Calculated properties

Formula	Symmetry	Theory	Unit cell volume [Å³]	Number of atoms in the cell	Volume per atom [Å³]
Mg5ZnSe	P4/mmm	HSEsol	152.8	7	21.83